compound  symmetry  functional  remark  result  experimental value
ordered Hf0.5Zr0.5C  P4/mmm  GGA-PBEsol  -  mean linear thermal expansion coefficient at 300 K 5.410 10⁻⁶/K; mean Grüneisen parameter at 300 K 1.595; heat capacity at constant pressure at 300 K 37.86 J/(mol K); entropy at 298.15 K 35.74 J/(mol K)  -
Ti-Mo-Pd compound Ti5Mo4Pd  P4/mmm  r²SCAN  -  energy above hull 70 meV/atom; cohesive energy 5.18 eV/atom; states at Fermi level 1.28 per eV per atom; unenhanced Sommerfeld coefficient 30.1 mJ/(mol K²); density 7.73 g/cm³  -
a-Ga-In-Zn-O (cation ratio Ga:In:Zn = 55:23:22)  -  r²SCAN+rVV10  a learned potential made the glass  vibrational entropy at 300 K 2.51 k_B per atom; zero-point energy 65.9 meV/atom  -
InB4P4Sb  I-4  GGA-PBEsol  -  lowest optical phonon at the zone centre (negative if imaginary) 133.4 cm⁻¹; mean electronic relative permittivity 12.15; mean linear thermal expansion coefficient at 300 K 3.838 10⁻⁶/K; mean Grüneisen parameter at 300 K 0.733; heat capacity at constant pressure at 300 K 178.0 J/(mol K); entropy at 298.15 K 166.6 J/(mol K)  -
Sc-Hf-Pt compound Sc4HfPt5  P4/mmm  r²SCAN  -  energy above hull 55 meV/atom; cohesive energy 6.33 eV/atom; states at Fermi level 0.65 per eV per atom; unenhanced Sommerfeld coefficient 15.3 mJ/(mol K²); density 12.37 g/cm³; formation energy with spin-orbit coupling -1.223 eV/atom  -
Ti-In compound TiIn2  Cmmm  r²SCAN  -  energy above hull 88 meV/atom; cohesive energy 3.33 eV/atom; states at Fermi level 0.45 per eV per atom; unenhanced Sommerfeld coefficient 3.18 mJ/(mol K²); density 7.59 g/cm³  -
yttrium telluride (YTe3)  Cmcm  r²SCAN+rVV10  -  isochoric heat capacity (50 K) 50.8 J/(mol K); isochoric heat capacity (100 K) 82.0 J/(mol K); isochoric heat capacity (200 K) 94.8 J/(mol K); isochoric heat capacity (298 K) 97.6 J/(mol K); isochoric heat capacity (600 K) 99.2 J/(mol K); isochoric heat capacity (1000 K) 99.6 J/(mol K)  -
Ca4GeP4  P42/nmc  r²SCAN  -  isochoric heat capacity (50 K) 45.9 J/(mol K); isochoric heat capacity (100 K) 123.3 J/(mol K); isochoric heat capacity (200 K) 187.2 J/(mol K); isochoric heat capacity (298 K) 206.1 J/(mol K); isochoric heat capacity (600 K) 219.6 J/(mol K); isochoric heat capacity (1000 K) 222.3 J/(mol K)  -
Rh-Sn compound Rh3Sn  P63/mmc  r²SCAN  -  energy above hull 21 meV/atom; cohesive energy 5.16 eV/atom; states at Fermi level 0.79 per eV per atom; unenhanced Sommerfeld coefficient 7.44 mJ/(mol K²); density 11.74 g/cm³; formation energy with spin-orbit coupling -0.264 eV/atom  -
Co5Ir  C2/m  r²SCAN  -  cohesive energy 5.11 eV/atom; states at Fermi level 0.72 per eV per atom; unenhanced Sommerfeld coefficient 10.14 mJ/(mol K²); density 11.57 g/cm³; formation energy with spin-orbit coupling 0.017 eV/atom  -
TlAgO2  R-3m  r²SCAN  -  energy above hull 0.0 meV/atom; cohesive energy 3.21 eV/atom; states at Fermi level 0.13 per eV per atom; unenhanced Sommerfeld coefficient 1.20 mJ/(mol K²); density 8.78 g/cm³; formation energy with spin-orbit coupling -0.527 eV/atom  -
TiVSnC  P-3m1  r²SCAN  -  energy above hull 22 meV/atom; cohesive energy 5.65 eV/atom; states at Fermi level 0.46 per eV per atom; unenhanced Sommerfeld coefficient 4.36 mJ/(mol K²); density 6.73 g/cm³; formation energy with spin-orbit coupling -0.593 eV/atom  -
Ta-Ni compound Ta4Ni  I4/m  PBEsol+DMFT  -  electronic heat capacity coefficient γ 14.650 mJ/(mol K²)  -
Co2Zn2B  P4/mbm  r²SCAN  -  energy above hull 105 meV/atom; cohesive energy 3.77 eV/atom; states at Fermi level 0.11 per eV per atom; unenhanced Sommerfeld coefficient 1.25 mJ/(mol K²); density 7.82 g/cm³  -
B1 YN  -  r²SCAN, quasi-harmonic to first order, at constant pressure, with the electrons' part, if any  -  heat capacity at constant pressure at 300 K by r2SCAN 42.2 J/(mol K)  heat capacity = 39.3 J/(mol K) (298 K)
a-Al16Ti12Si6.2La2.2O63.6  -  r²SCAN+rVV10  a learned potential made the glass  vibrational entropy at 300 K 1.84 k_B per atom; zero-point energy 86.0 meV/atom  -